| compound | space group | system | method | remark | result |
|---|---|---|---|---|---|
| Mo1 N2 Y1 | R$\bar{3}$m, rhombohedral | - | SCAN+rVV10 | - | density of electronic states g(E) within roughly 0.2 eV on either side of the Fermi level 0.393 states/eV per atom; ⟨v$_F$⟩ 4.230 10⁵ m/s |
| Cr1 Mo1 V2 | P4/mmm, tetragonal | - | hybrid DFT (HSE06) | - | density of electronic states g(E) within roughly 0.2 eV on either side of the Fermi level 0.677 states/eV per atom; ⟨v$_F$⟩ 6.194 10⁵ m/s |
| Mg2 Pd1 Sn2 | - | (101)-oriented film, ~9 Å thick, indexed on the ordered crystal's axes | hybrid DFT (HSE06) | - | density of electronic states g(E) within roughly 0.2 eV on either side of the Fermi level 0.168 states/eV per atom |
| Sc2InS | R-3m | - | DFT (r2SCAN) | - | density of electronic states g(E) within roughly 0.2 eV on either side of the Fermi level 0.487 states/eV per atom; ⟨v$_F$⟩ 4.064 10⁵ m/s |
| Mo1 Si2 Ti2 | C2/m, monoclinic | - | DFT (r2SCAN) | - | density of electronic states g(E) within roughly 0.2 eV on either side of the Fermi level 0.856 states/eV per atom; direction-averaged Drude plasma frequency 3.644 eV; direction-averaged resistivity scaling figure of merit (ρ$_{0λ}$) 12.20 10⁻¹⁶ Ω m² |
| Ca1 Mg3 Zn1 | P2$_1$/m, monoclinic | (010) facet, 4.3 Å slab | DFT (PBEsol) | doubtful | density of electronic states g(E) within roughly 0.2 eV on either side of the Fermi level 0.742 states/eV per atom |
| Ni3 Pt1 | I4/mmm, tetragonal | - | DFT (r2SCAN) | - | density of electronic states g(E) within roughly 0.2 eV on either side of the Fermi level 1.193 states/eV per atom; spin polarization around the Fermi energy -77.57 %; isotropic shear modulus μ (Hill approximation) 93.95 GPa; VRH-averaged elastic modulus E 247.6 GPa; C$_{11}$ 316.3 GPa; C$_{12}$ 181.0 GPa |
| TiMo2 | P4/nmm | - | DFT (r2SCAN) | - | density of electronic states g(E) within roughly 0.2 eV on either side of the Fermi level 0.963 states/eV per atom; direction-averaged Drude plasma frequency 5.040 eV; basal-plane Drude plasma energy ħω_p 5.478 eV; Drude plasma energy ħω_p along the c axis 4.024 eV; direction-averaged resistivity scaling figure of merit (ρ$_{0λ}$) 8.342 10⁻¹⁶ Ω m²; ρλ perpendicular to the c-axis 6.984 10⁻¹⁶ Ω m² |
| Ni2 Pd1 Pt2 Ru1 | P4/mmm, tetragonal | - | SCAN+rVV10 | - | density of electronic states g(E) within roughly 0.2 eV on either side of the Fermi level 1.050 states/eV per atom; spin polarization around the Fermi energy -46.18 %; largest single-site spin moment (m$_{max}$) 0.910 μB |
| O1 Sc2 Zn1 | R$\bar{3}$m, rhombohedral | using the MgSc$_2$O cell parameters | BEEF-vdW | - | density of electronic states g(E) within roughly 0.2 eV on either side of the Fermi level 0.760 states/eV per atom; ⟨v$_F$⟩ 2.890 10⁵ m/s |
| Ga1 P1 Ru2 | P4/mmm, tetragonal | - | hybrid DFT (HSE06) | - | density of electronic states g(E) within roughly 0.2 eV on either side of the Fermi level 0.140 states/eV per atom |
| Sc2 Te1 | P4/nmm, tetragonal | - | TM | - | density of electronic states g(E) within roughly 0.2 eV on either side of the Fermi level 0.859 states/eV per atom |
| Ag2 La1 Y3 | P4/mmm, tetragonal | - | HSEsol | - | density of electronic states g(E) within roughly 0.2 eV on either side of the Fermi level 0.933 states/eV per atom |
| Rh3 Sn1 | I4/mmm, tetragonal | under biaxial strain of -3% in the (100) plane, other dimensions fixed | DFT (r2SCAN) | - | density of electronic states g(E) within roughly 0.2 eV on either side of the Fermi level 1.205 states/eV per atom; ⟨v$_F$⟩ 2.237 10⁵ m/s; total energy per atom referenced to zero strain 46.56 meV atom⁻¹; average in-plane stress (σ$_{xx}$ + σ$_{yy}$)/2 (tensile > 0) -17.95 GPa |
| Ag1 W4 | I4/m, tetragonal | - | DFT (LDA) | - | density of electronic states g(E) within roughly 0.2 eV on either side of the Fermi level 0.787 states/eV per atom |
| As1 Cl4 La4 P1 | C2/m, monoclinic | - | rVV10 | - | density of electronic states g(E) within roughly 0.2 eV on either side of the Fermi level 0.392 states/eV per atom |